Calculated properties

Pu$_{3}$NiCs$_{2}$O$_{12}$ [R$\bar{3}$m] by HSE06 hybrid DFT → calculated E$_{g}$^dir 2.18 eV
CrI$_{2}$·2H$_{2}$O [C2/m] by r2SCAN+U+rVV10 shifted to the HSE06 gap → refractive index in the long-wavelength limit 1.90, ε$_{inf}$ 3.61, 589 nm refractive index 1.98, optical birefringence (λ → ∞) 0.168, birefringence value (Δn) at λ = 589 nm 0.218, absorption threshold for vertical transitions at α = 1 μm⁻¹ 2.66 eV
Ca2B2O5 [P212121] by GW (G0W0@r2SCAN) → calculated band gap 7.83 eV
NbW3S4Se4 [P-6m2], -1% biaxial strain in the (0001) plane by GFN1-xTB (tight binding) → calculated band gap 0.00 eV